Ir4RuNi (Pmmm) by DFT (r2SCAN) -> (ρλ)_max (worst transport axis) 7.75 ×10⁻¹⁶ Ω m²
ZnNi2Ce2 (Immm) by DFT (r2SCAN) -> (ρλ)_max (worst transport axis) 31.9 ×10⁻¹⁶ Ω m²
Ga4RhNi2La (R-3m) by DFT (r2SCAN) -> (ρλ)_max (worst transport axis) 30.2 ×10⁻¹⁶ Ω m²
KPtCl6 (C2/c) by r2SCAN+rVV10 -> (ρλ)_max (worst transport axis) 130 ×10⁻¹⁶ Ω m², spin polarization P of the electric current -42 %
Ag2Rh2Sr5 (Cmce) by DFT (r2SCAN) -> (ρλ)_max (worst transport axis) 49.5 ×10⁻¹⁶ Ω m²
ordered PdSn0.75Si0.25 (Pm) by DFT (r2SCAN) -> (ρλ)_max (worst transport axis) 19.2 ×10⁻¹⁶ Ω m²
Ga7Ni5Y (Imm2) by DFT (r2SCAN) -> (ρλ)_max (worst transport axis) 40.0 ×10⁻¹⁶ Ω m²
Sc2Al3Si2 (C2/m) by DFT (r2SCAN) -> (ρλ)_max (worst transport axis) 19.2 ×10⁻¹⁶ Ω m²
PdY6Sb2 (P-62m) by r2SCAN+rVV10 -> (ρλ)_max (worst transport axis) 71.9 ×10⁻¹⁶ Ω m², spin polarization P of the electric current 57 %
Zn8AuCa3 (R3m) by DFT (r2SCAN) -> (ρλ)_max (worst transport axis) 16.5 ×10⁻¹⁶ Ω m²
Ba5Si (C2/m) by DFT (r2SCAN) -> (ρλ)_max (worst transport axis) 126 ×10⁻¹⁶ Ω m²
Cu2IrMg3Y3 (P-62m) by DFT (r2SCAN) -> (ρλ)_max (worst transport axis) 21.7 ×10⁻¹⁶ Ω m²
Sn3Y (I4/mmm) by DFT (r2SCAN) -> (ρλ)_max (worst transport axis) 13.3 ×10⁻¹⁶ Ω m²
Pd2As (Amm2) by DFT (r2SCAN) -> (ρλ)_max (worst transport axis) 14.2 ×10⁻¹⁶ Ω m²
Au2Nb4Ta3 (C2/m) by DFT (r2SCAN) -> (ρλ)_max (worst transport axis) 16.8 ×10⁻¹⁶ Ω m²
W2NbTa6 (C2/m) by DFT (r2SCAN) -> (ρλ)_max (worst transport axis) 10.9 ×10⁻¹⁶ Ω m²
ordered Ta2.5Nb2.5Mo (C2/m) by DFT (r2SCAN) -> (ρλ)_max (worst transport axis) 7.14 ×10⁻¹⁶ Ω m²
PtPd4MgAs (P4/mmm) by DFT (r2SCAN) -> (ρλ)_max (worst transport axis) 21.9 ×10⁻¹⁶ Ω m²
Ni2Y3B2N3 (I4/mmm) by DFT (r2SCAN) -> (ρλ)_max (worst transport axis) 42.3 ×10⁻¹⁶ Ω m²
Ba3In8Sn3 (Immm) by DFT (r2SCAN) -> (ρλ)_max (worst transport axis) 33.7 ×10⁻¹⁶ Ω m²
Al12Mg16Sr (R3m) by DFT (r2SCAN) -> (ρλ)_max (worst transport axis) 23.4 ×10⁻¹⁶ Ω m²
V6CN2 (P42/mnm) by DFT (r2SCAN) -> (ρλ)_max (worst transport axis) 11.7 ×10⁻¹⁶ Ω m², spin polarization P of the electric current -7 %
Rh3ZrSc2 (P4/mmm) by DFT (r2SCAN) -> (ρλ)_max (worst transport axis) 11.8 ×10⁻¹⁶ Ω m²
Zn3Au4Sc2 (C2/m) by DFT (r2SCAN) -> (ρλ)_max (worst transport axis) 17.3 ×10⁻¹⁶ Ω m²